Simulation summary

* CsCl-type TlI [Pm-3m, #221]: DFT (LDA) cell volume 68.72 Å³, number of formula units Z 1
* BiSbS3 [P21/m, #11]: DFT-r2SCAN unit cell volume (10 atoms) 269.3 Å³, volume per atom 26.93 Å³
* NbAu3 [Pmmn, #59]: vdW-DF2 cell volume 157.3 Å³, number of formula units Z 2
* Cd3HgZn2Te6 [Cm]: DFT-r2SCAN unit cell volume 789.8 Å³, number of formula units Z 2, volume per atom 32.91 Å³
* Ga2SiO5 [Cmcm]: DFT-r2SCAN cell volume 322.1 Å³, number of atoms in the cell 32
* NaSrMoN3 [Pna21, #33]: DFT-r2SCAN cell volume (Z = 4) 405.1 Å³, volume per atom 16.88 Å³
* Cs2ZrSe3 [Cmcm, #63]: HSEsol cell volume 875.0 Å³, number of formula units Z 4
* MnCuZn6 [P4/mmm, #123]: DFT-HSE06 volume of the conventional unit cell (8 atoms) 115.4 Å³
* RbBiMnI6 [P312, #149]: r2SCAN+U+rVV10 unit cell volume (9 atoms) 399.9 Å³
* ZrSnSe4 [P-4m2]: DFT-PBE volume of the unit cell (Z = 1) 154.4 Å³
* Mg2Ge3O8 [P63mc]: DFT-HSE06 unit cell volume (Z = 2) 266.2 Å³, volume per atom 10.24 Å³
* MgS [F-43m, #216]: OFR2 unit cell volume 177.8 Å³, number of formula units Z 4, volume per atom 22.22 Å³
* Ag2B [P63/mmc, #194]: DFT-HSE06 cell volume 85.65 Å³, number of atoms in the cell 6
* ZrCu5Al7 [Imm2, #44]: DFT-r2SCAN unit cell volume (Z = 2) 367.4 Å³, volume per atom 14.13 Å³
* InGeSe [R-3m, #166]: vdW-DF-cx unit-cell volume (hexagonal axes, Z = 6) 490.5 Å³
* BaSCl [C2/m, #12]: DFT-HSE06 volume of the unit cell (12 atoms) 366.6 Å³, volume per atom 30.55 Å³
* AuBiTeSe [R3m]: revPBE cell volume (hexagonal axes) 331.6 Å³, number of atoms in the cell 12
* YSc3AlN5 [R3m, #160]: MACE-MPA-0 (machine-learned potential) unit cell volume (hexagonal axes) 346.3 Å³, number of atoms in the cell 30
* orthorhombic MgSiN2 [Pna21, #33]: PBE+D3(BJ) unit cell volume (16 atoms) 170.9 Å³
* Nb2MoO7 [I-4m2, #119]: DFT-r2SCAN unit cell volume 270.8 Å³, number of formula units Z 2
* trigonal Cs3Bi2Br9: DFT-PBE volume of the conventional unit cell 590.1 Å³, number of atoms in the cell 14, volume per atom 42.15 Å³
* Rb3CuCl4 [Pmn21]: r2SCAN+rVV10 conventional cell volume (16 atoms) 567.2 Å³
* LuGaO3 [Imma, #74]: SevenNet-0+D3(BJ) (machine-learned potential) unit cell volume 218.0 Å³, number of atoms in the cell 20
* TiNiAl4 [I212121, #24]: MEAM (force field) unit cell volume (48 atoms) 726.3 Å³